According to PBEsol, orthorhombic intermetallic TaRh2 in Cmcm, #63 ((010) biaxial strain, ε = -2.4%) has a lowest zone-center optical phonon frequency (negative if imaginary) of 95.45 cm-1.